DFT results

SrInClBr2 in P21/m by MACE-MPA-0 (machine-learned potential) -> Voigt–Reuss–Hill shear modulus 6.00 GPa, modulus of elasticity (Hill average) 15.89 GPa, polycrystalline Poisson's ratio ν (Hill average) 0.324, longitudinal wave velocity of the polycrystalline aggregate 2.540 km s⁻¹, transverse acoustic velocity vT in polycrystalline form 1.297 km s⁻¹, θD from the mean sound velocity 129.8 K
Ca2Au3In5 in Cmc21 by r2SCAN -> DOS(EF) (with SOC) 0.39 per eV per atom
Al(001)–corundum-structured Al2O3(11−20) interface by r2SCAN+rVV10 with HSE06 band edges -> Schottky barrier height for electrons 2.58 eV; vs experimental value: Al on Al2O3: Schottky barrier for electrons 1.92 eV (film, glow-discharge-grown oxide in Al-Al2O3-Al junction, higher-barrier interface, photoemission)
CrSCl (chromium sulfide chloride) in Pmmn by r2SCAN+rVV10 (remark: without scattering by spins) -> κph,a (300 K, r2SCAN BTE) 32.34 W/m·K, phonon thermal conductivity along b at 300 K from r²SCAN Boltzmann transport calculations 13.26 W/m·K, c-axis phonon thermal conductivity κph at T = 300 K (Boltzmann transport equation, r²SCAN meta-GGA) 1.40 W/m·K, isotopically pure average lattice thermal conductivity at 300 K (r2SCAN, BTE) 16.57 W/m·K, highest directional κL at 300 K (r2SCAN+vdW) 32.3 W/m·K
Ba3ZrRu2O9 in P63/mmc by r2SCAN -> O 2p electron count per atom (filled states) 5.0, O 2p-band center vs. EF (occupied states) -3.96 eV
Na2DyHoTe4 in P2/m by r2SCAN+rVV10 -> E(VB) − E(VB−1) 0.01 eV
Sn4ZnSe2Te3 in R3m, on the lattice of Sn4CdSe2Te3 by r2SCAN -> avg. NN distance rNN 2.895 Å, ⟨d⟩ from the Zn site to its 6 NNs 2.988 Å
CuMg14ZnO16 in Pmmm by r2SCAN+U -> net magnetic moment μ 0.00 μB/atom
SrCu2 in I41/amd by r2SCAN -> unscreened free-electron (Drude) plasma energy 4.39 eV, smallest eigenvalue of the unscreened plasma frequency tensor 3.86 eV, lowest plasmon excitation energy 7.02 eV, negative of the ratio of the real to the imaginary part of the permittivity at 633 nm 0.32, solar absorptance of an opaque sample 38 %, fraction of daylight transmitted by a 10-nm-thick film 33 %
elpasolite Cs2NaTbF6 by r2SCAN -> average electron effective mass 0.46 mₑ
Ag6TaVS8 in P-4m2, conduction electrons by r2SCAN+SOC (remark: The undoped crystal's own electrons and holes change the coefficient by 10 μV/K or more up to 10¹⁸ per cm³ at 600 K and up to 10¹⁹ at 900 K, and the second set's often at heavier doping and lower temperature too. Those values, of which some even have their sign reversed, hang on the gap, and on giving electrons and holes the same relaxation time. r2SCAN usually makes a gap too narrow. HSE06 gives these bands a gap of 1.84 eV; The electrons are so heavy that they may hop rather than move in bands, which the calculation assumes) -> max. power factor/τ (T = 300 K) 8.2 ×10¹⁰ W/(m K² s), max. power factor/τ (T = 600 K) 8.3 ×10¹⁰ W/(m K² s), max. power factor/τ (T = 900 K) 6.9 ×10¹⁰ W/(m K² s)
RbLiHfS3 in Cmcm by r2SCAN -> mass-specific isochoric heat capacity at 298 K 0.363 J/g·K